compound, symmetry, system, functional, remark, result
Bi3MnO7, Pm, -, r2SCAN+U, -, elastic stiffness C11 131 GPa; elastic stiffness C12 53.6 GPa; elastic stiffness C13 62.0 GPa; elastic stiffness C22 204 GPa; elastic stiffness C23 60.5 GPa; elastic stiffness C33 157 GPa
LaZnSn, P63/mmc, -, r²SCAN, -, computed energy band gap 0.00 eV
Sr2AgAuO4, C2/m, CB electrons, r2SCAN + SOC, -, peak τ-scaled power factor σS²/τ at room temperature 16 ×10¹⁰ W/(m K² s); peak τ-scaled power factor σS²/τ at 600 K 41 ×10¹⁰ W/(m K² s); peak τ-scaled power factor σS²/τ at 900 K 61 ×10¹⁰ W/(m K² s)
NdBi2O4Br, P4/mmm, "Mg_Nd center, in the growth that favours it most", r2SCAN with HSE06 band edges, further charges may be stable, defect formation energy at mid-gap 1.68 eV
PbZr3O4F6, Fm-3m, -, r²SCAN, -, root-mean-square displacement of Pb along one axis at 0 K 0.037 Å; root-mean-square displacement of Zr along one axis at 0 K 0.031 Å; root-mean-square displacement of O along one axis at 0 K 0.052 Å; root-mean-square displacement of F along one axis at 0 K 0.060 Å
melt-quenched amorphous As45Se38S17 (at.%), -, -, r2SCAN+rVV10, a learned potential made the glass, average Z*(As) 1.54 e; average Z*(S) -1.42 e; average Z*(Se) -1.17 e
La4Al2O9, P21/c, "Al vacancy, site 4e at 0.15 0.19 0.62", r2SCAN with HSE06 band edges, -, no. of unpaired electrons for defect charge +2 1; no. of unpaired electrons for defect charge +1 0.00; no. of unpaired electrons for defect charge 0 1; no. of unpaired electrons for defect charge -1 0.00; no. of unpaired electrons for defect charge -3 0.00
WSnS2Se2, P-3m1, -, rVV10, -, DOS within ~0.2 eV of EF 0.311 states/eV per atom; Voigt–Reuss–Hill shear modulus 23.33 GPa; polycrystalline Young's modulus (Hill) 58.94 GPa; C11 118.0 GPa; C12 32.95 GPa; C13 19.50 GPa
CaYBi, I4/mmm, -, r2SCAN+rVV10, -, L* (CIELAB colour) 67; CIE 1976 a* coordinate -3; b* value -6; C*ab 7
Sr3Ca3As4P2, P-62m, -, r2SCAN+rVV10, -, E above hull 18 meV per atom; crystal binding energy relative to isolated atoms 3.93 eV per atom; mass density 3.74 g/cc
Y3CuIn3Ge2, P-62m, -, r²SCAN, -, abs(CQ) for Ge 49.3 MHz; position of the highest-frequency peak in the germanium NQR spectrum 8.22 MHz
EuClF, P4/nmm, -, r²SCAN, -, "Pugh ratio (K/G) 2.00; compressional wave velocity 3.98 km/s; shear-wave speed cs 2.18 km/s; vm 2.43 km/s; ΘD 269 K; κL,min 0.64 W/(m·K)"
Rb5Np2F12, P-1, -, r2SCAN+U, -, average Rb Bader charge 0.91 e; average Np Bader charge 2.61 e; average F Bader charge -0.81 e
ordered AgIn0.5Ga0.5Te2, I-4, V_Ga center, r2SCAN+rVV10 with HSE06 band edges, further charges may be stable, zero-phonon transition energy for hole capture by the q = -3 defect 0.69 eV; structural relaxation energy after a defect of charge -3 captures a hole 0.05 eV; emission maximum assuming radiative hole capture by a center of charge -3 0.63 eV; emission linewidth at room temperature for hole capture by the -3 charge state 0.12 eV
Y2CoNiAl4, Amm2, -, r²SCAN, -, shear modulus 57.2 GPa; elastic modulus 143 GPa; Poisson's ratio 0.25; mass density 4.73 g/cc; K 95.1 GPa; elastic anisotropy (universal index) 0.62
AgInZrSe3, P21/m, -, r2SCAN+rVV10, -, computed Eg^dir 0.511 eV
La2ZnN2, I4/mmm, -, r²SCAN, -, ωp 4.20 eV; root-mean-square Fermi velocity 5.92 ×10⁵ m/s; ρ0λ product 17.7 ×10⁻¹⁶ Ω m²; lowest Drude plasma frequency 3.53 eV; Drude plasma energy (maximum over directions) 5.29 eV; electrical resistivity times electron mean free path (ρ·λ) for transport along the best axis 12.6 ×10⁻¹⁶ Ω m²
RbTl3U2S6, C2/m, -, r2SCAN+rVV10, -, density of states effective mass for electrons 9.5 mₑ; effective density of states in the conduction band at room temperature 7.4e+20 cm⁻³; spacing of the two lowest conduction bands in the spin channel of the CBM 0.03 eV; hole effective mass mp* 3.0 mₑ; valence band DOS mass 3.7 mₑ; effective DOS Nv (T = 300 K) 1.8e+20 cm⁻³
BiCuF5, C2/c, -, r²SCAN, -, E above hull 55 meV per atom; crystal binding energy relative to isolated atoms 3.73 eV per atom; mass density 5.64 g/cc; spin-orbit-corrected formation energy per atom -2.137 eV per atom
ScGa2Al3N6, P3m1, "neutral N vacancy (site 6 of 6), 36-atom cell, from the pure elements", AM05, doubtful: it includes the strain energy of another functional's geometry, defect formation enthalpy ΔHf 4.27 eV
Sc4In2O9, P-3c1, interstitial O, r2SCAN with HSE06 band edges, -, no. of unpaired electrons for defect charge +2 2; no. of unpaired electrons for defect charge +1 1; no. of unpaired electrons for defect charge 0 0.00; no. of unpaired electrons for defect charge -2 0.00
Cs2ZrI4Br2, C2/m, -, r2SCAN+rVV10 shifted to the HSE06 gap, -, lowest photon energy with direct absorption coefficient α_dir ≥ 1 μm⁻¹ 2.96 eV; computed absorption edge offset above Eg 0.09 eV; lowest photon energy with direct absorption coefficient α_dir ≥ 10 μm⁻¹ 3.04 eV; coefficient of direct absorption for 589 nm light 0.00 per μm; ideal solar cell efficiency for a 0.5 μm thick absorber with direct absorption only 5.0 %
HP2-silicon disulfide, P21/c, -, TPSS, doubtful, mh* (harmonic average over directions) 1.667 mₑ
PdPt12Zn3, P4/mmm, -, r²SCAN, -, ωp 4.80 eV; root-mean-square Fermi velocity 4.03 ×10⁵ m/s; ρ0λ product 9.53 ×10⁻¹⁶ Ω m²; lowest Drude plasma frequency 4.61 eV; Drude plasma energy (maximum over directions) 4.90 eV; electrical resistivity times electron mean free path (ρ·λ) for transport along the best axis 9.00 ×10⁻¹⁶ Ω m²
NbNi2Pd, Pmmn, -, r²SCAN, -, mean imaginary dielectric constant ε₂ due to interband transitions at wavelengths of 800 to 2500 nm 35
LaAg2Al2, I4/mmm, at 1.5 GPa, HSE06, without LO-TO splitting, highest Γ-point phonon frequency 351 1/cm
Sr2NiGe2, C2/m, -, r²SCAN, -, absorption cross section per unit volume of a small sphere in water from 400 to 700 nm 21 μm²/μm³; absorption cross section per unit volume of a small sphere in water from 700 to 1350 nm 8.6 μm²/μm³
ordered Ta0.5Nb0.5Pd2, Pmmm, -, r²SCAN, -, principal component of the electric field gradient at the tantalum site -4.98 ×10²¹ V/m²; EFG asymmetry (Ta) 0.56; abs(CQ) for Ta 382 MHz; position of the highest-frequency peak in the tantalum NQR spectrum 79.1 MHz; principal component of the electric field gradient at the niobium site -3.48 ×10²¹ V/m²; EFG asymmetry (Nb) 0.74
melt-quenched amorphous Sb43S57 (at.%), -, -, r2SCAN+rVV10, a learned potential made the glass; this method failed its lab check; its conductivities tend to be low, Allen–Feldman thermal conductivity κAF at T = 600 K 0.212 W/(m·K)
melt-quenched amorphous (GeO2)0.73(SiO2)0.11(ZnO)0.1(TiO2)0.06, -, -, r2SCAN+rVV10, a learned potential made the glass, ρ 3.74 g/cc
Sc2CoSn2, I41/amd, -, r2SCAN + SOC, -, orbital contribution to the Co magnetic moment with spins oriented along the c axis 0.036 Bohr magnetons; μ_orb of Co (spins ∥ a) 0.044 Bohr magnetons
Rb2Ni2UTe4, P-1, -, r2SCAN+rVV10 shifted to the HSE06 gap, -, n∞ 2.98; ε∞ 8.85; real part of the complex refractive index at 589 nm 2.70; birefringence in the long-wavelength limit 0.834; birefringence value (Δn) at λ = 589 nm 0.562; lowest photon energy with direct absorption coefficient α_dir ≥ 1 μm⁻¹ 1.45 eV